compound  space group  method  result
ordered BaHf0.75Ti0.25O3  Amm2  MACE-MPA-0 (machine-learned potential)  cell volume V 583.3 Å³; number of atoms in the cell 40; volume per atom 14.58 Å³
Ba2 Ga1 Ni4 Zn3  P-4m2  SevenNet-0 (machine-learned potential)  cell volume V (10 atoms) 193.1 Å³
Nb1 Ti1  Pm-3m  PBEsol+SOC  cell volume V (Z = 1) 33.58 Å³
N1 Nb6 Zn6  Fd-3m  r2SCAN  cell volume V 1517 Å³; number of formula units Z 8
Ru12Zn2P7  P-6  r2SCAN  cell volume V 286.7 Å³; number of formula units Z 1; volume per atom 13.65 Å³
Fe1 N2 Nd1  P3_121  r2SCAN  cell volume V (12 atoms) 171.2 Å³
PtAg2  P-3m1  optB88-vdW  cell volume V 50.59 Å³; number of atoms in the cell 3
La1 Si1 Zr1  P4/nmm  r2SCAN  cell volume V 152.0 Å³; number of atoms in the cell 6
Br6 Ga1 Ho1  P-1  r2SCAN+rVV10  cell volume V 513.4 Å³; number of formula units Z 2
bulk Janus 2H-MoSSe  -  rev-vdW-DF2  cell volume V 112.3 Å³; number of formula units Z 2
Hf2TeSeH2Br2  Pm  rev-vdW-DF2  cell volume V 158.4 Å³; number of formula units Z 1; volume per atom 19.79 Å³
Al1 As1 In3 N2 P1  P1  PET-MAD-S 1.6 (machine-learned potential)  cell volume V (8 atoms) 152.0 Å³
SiO2  Cc  PET-OMAD-S (machine-learned potential)  cell volume V 370.3 Å³; number of formula units Z 8
Ag1 Al3  Pm-3m  PET-OMAD-S (machine-learned potential)  cell volume V 65.36 Å³; number of formula units Z 1
Co1 Hf2 N2  I4/mmm  PBEsol  cell volume V (10 atoms) 114.0 Å³; volume per atom 11.40 Å³
Ge1 O8 Sb2 Sr1  C2/m  r2SCAN  cell volume V 342.6 Å³; number of atoms in the cell 24
CdHg4S5  R3m  BLYP  cell volume V (hexagonal axes) 864.3 Å³; number of atoms in the cell 30
C2 Si2 Sn1 V1  P3m1  PBEsol  cell volume V 175.8 Å³; number of formula units Z 2
BaH2  Pnma  rVV10  cell volume V (Z = 4) 220.4 Å³
Al1 O4 Ta1  C2/m  r2SCAN+D3(BJ)-ATM  cell volume V 280.6 Å³; number of atoms in the cell 24; volume per atom 11.69 Å³
Cd1 F6 Zr1  Cmme  PBEsol  cell volume V 400.7 Å³; number of formula units Z 4
zinc-blende CdSe  -  PBE+D3(BJ)  cell volume V 232.0 Å³; number of atoms in the cell 8
FeIr3  Pm-3m  PET-MAD-S 1.6 (machine-learned potential)  cell volume V (4 atoms) 53.27 Å³; volume per atom 13.32 Å³
Nb1 O8 Ti3  P2/m  PBEsol  cell volume V (Z = 1) 128.2 Å³; volume per atom 10.68 Å³